compound	space group	functional	number of electrons outside the atoms per formula unit
AlNiSc4	F-43m	r²SCAN	0.31
Ca3Mg	Pm-3m	r²SCAN	0.94
Sc5Y3	Pmm2	r²SCAN	0.30
Ba8RhAu2	C2/m	r²SCAN+rVV10	0.12